When Sn7Ti8AlF48 in P4/mmm is calculated with r2SCAN, the unit cell volume is 2428 Å³, the number of formula units Z is 2 and the volume per atom is 18.97 Å³. We ran r2SCAN on Nb3As2Se5 in Pm-3m and found that its unit cell volume (40 atoms) is 769.2 Å³. When Sc5GeS5 in C2/m is calculated with HSE12s, the unit cell volume (22 atoms) is 434.3 Å³. When Al4NbZr in F-43m is calculated with SCAN+rVV10, the unit cell volume (24 atoms) is 395.8 Å³. We ran PET-OMat-S (machine-learned potential) on Fe2Pt7 in Fmmm and found that its unit cell volume is 538.4 Å³ and its number of formula units Z is 4. We ran LDA on Bi2Sr4O in I4/mmm and found that its unit cell volume (Z = 2) is 414.1 Å³ and its volume per atom is 29.58 Å³. We ran r2SCAN+rVV10 on Hg3SbI3 in Pm and found that its unit cell volume (7 atoms) is 262.0 Å³. When Ru2AuAl3 in Cmmm is calculated with r2SCAN, the unit cell volume (12 atoms) is 166.6 Å³. When GaLi2BO4 in I-4 is calculated with optB86b-vdW, the unit cell volume (Z = 2) is 144.4 Å³. When Nb5Ba2O9 in P4/mmm is calculated with r2SCAN+SOC, the unit cell volume (Z = 1) is 213.9 Å³. We ran r2SCAN+rVV10 on V3Mg2O6 in C2/m and found that its unit cell volume is 217.4 Å³ and its number of atoms in the cell is 22. When NiCuLi2O4 in I-4m2 is calculated with r2SCAN, the unit cell volume is 131.4 Å³ and the number of atoms in the cell is 16.